[r2SCAN+rVV10 with HSE06 band edges] V2O5 (Cmcm), O vacancy, Wyckoff site 8f, x = 0, y = 0.25, z = 0.57 (remark: further charges may be stable; From another starting structure this defect rearranged the whole cell, so a lower form exists, its energies are upper limits, and its levels may be wrong): ZPL energy for hole capture by the +1 charge state = 2.77 eV, E_rel (h⁺ capture at q = +1) = 0.56 eV, mean phonon energy of the q → q + 1 hole-capture transition with q = +1 = 89 meV, classical activation energy for non-radiative capture of a hole by the defect with charge +1 = 2.15 eV, vertical emission energy for radiative hole capture by the +1 state = 2.20 eV, FWHM at 300 K of the luminescence from hole capture by a centre of charge +1 = 0.54 eV